Simulation summary

formula, symmetry, functional, result
Sn2Ni3Mn3, Amm2, SevenNet-l3i5 (machine-learned potential), unit cell volume (Z = 2) 219.3 Å³
YScSi2O7, C2, PET-OMAD-S (machine-learned potential), conventional cell volume 266.5 Å³; number of atoms in the cell 22
TaMo2N, C2/m, DFT (PBEsol), unit cell volume 106.2 Å³; number of atoms in the cell 8
AlRhU, P-62m, DFT (r2SCAN), cell volume V (Z = 3) 168.4 Å³; volume per atom 18.71 Å³
Fe(OH)F, P-3m1, r2SCAN+rVV10, volume of the unit cell 83.36 Å³; number of formula units Z 2
Mg2SiTeSe3, Cm, DFT (r2SCAN), unit cell volume (Z = 2) 404.9 Å³; volume per atom 28.92 Å³
hcp Co, P63/mmc, PET-OMat-S (machine-learned potential), unit cell volume 21.58 Å³; number of atoms in the cell 2
CdZn2Hg3S3Se3, P31m, PET-OMAD-S (machine-learned potential), cell volume 296.0 Å³; number of atoms in the cell 12
CdLa3, Pm-3m, DFT (r2SCAN), volume of the unit cell (4 atoms) 130.1 Å³
marcasite-type RuTe2, Pnnm, TPSS, unit cell volume (6 atoms) 139.0 Å³
TaLaP2I2, R-3m, RPBE, unit cell volume (hexagonal axes) 488.1 Å³; number of atoms in the cell 18
zeta-V2O5, C2/m, r2SCAN+rVV10, unit cell volume 512.0 Å³; number of atoms in the cell 42